{"compound": "BYF", "space_group": "C2/m", "system": "evaluated at temperature T = 300 K", "method": "r2SCAN", "frequency below which heat is carried in 100 nm grains (50%) [cm-1]": 76, "frequency below which heat is carried in 100 nm grains (90%) [cm-1]": 266}
{"compound": "Y₆MnSn₂S₁₄", "space_group": "P3", "system": "evaluated at temperature T = 300 K", "method": "r2SCAN", "frequency below which heat is carried in 100 nm grains (50%) [cm-1]": 40, "frequency below which heat is carried in 100 nm grains (90%) [cm-1]": 126}
{"compound": "In₂WO₆", "space_group": "P4₂/mnm", "system": "evaluated at temperature T = 600 K", "method": "r2SCAN", "frequency below which heat is carried in 100 nm grains (50%) [cm-1]": 84, "frequency below which heat is carried in 100 nm grains (90%) [cm-1]": 202}
{"compound": "Sr2V2O7", "space_group": "C2/m", "system": "at 300 K", "method": "r2SCAN", "frequency below which heat is carried in 100 nm grains (50%) [cm-1]": 61, "frequency below which heat is carried in 100 nm grains (90%) [cm-1]": 202}
{"compound": "Cd3BeS4", "space_group": "P-43m", "system": "at 300 K", "method": "r2SCAN", "frequency below which heat is carried in 100 nm grains (50%) [cm-1]": 53, "frequency below which heat is carried in 100 nm grains (90%) [cm-1]": 94}
{"compound": "Sc₂WO₆", "space_group": "P321", "system": "evaluated at temperature T = 600 K", "method": "r2SCAN", "frequency below which heat is carried in 100 nm grains (50%) [cm-1]": 59, "frequency below which heat is carried in 100 nm grains (90%) [cm-1]": 226}
{"compound": "MgFeV(P₂O₇)₂", "space_group": "P1", "system": "evaluated at temperature T = 300 K", "method": "r²SCAN+U", "frequency below which heat is carried in 100 nm grains (50%) [cm-1]": 69, "frequency below which heat is carried in 100 nm grains (90%) [cm-1]": 206}
{"compound": "potassium yttrium polyphosphate", "space_group": "C2/c", "system": "evaluated at temperature T = 600 K", "method": "r2SCAN", "frequency below which heat is carried in 100 nm grains (50%) [cm-1]": 80, "frequency below which heat is carried in 100 nm grains (90%) [cm-1]": 793}
{"compound": "Nd₄S₃Br₆", "space_group": "C2/c", "system": "evaluated at temperature T = 300 K", "method": "r²SCAN+rVV10", "frequency below which heat is carried in 100 nm grains (50%) [cm-1]": 60, "frequency below which heat is carried in 100 nm grains (90%) [cm-1]": 236}
{"compound": "magnesium tetraphosphide", "space_group": "P2₁/c", "system": "evaluated at temperature T = 300 K", "method": "r2SCAN", "frequency below which heat is carried in 100 nm grains (50%) [cm-1]": 95, "frequency below which heat is carried in 100 nm grains (90%) [cm-1]": 235}
{"compound": "manganese tetraborate", "space_group": "Cmcm", "system": "evaluated at temperature T = 600 K", "method": "r²SCAN+U", "frequency below which heat is carried in 100 nm grains (50%) [cm-1]": 134, "frequency below which heat is carried in 100 nm grains (90%) [cm-1]": 594}
{"compound": "CaCoP₂O₇", "space_group": "P-1", "system": "evaluated at temperature T = 300 K", "method": "r²SCAN+U", "frequency below which heat is carried in 100 nm grains (50%) [cm-1]": 94, "frequency below which heat is carried in 100 nm grains (90%) [cm-1]": 310}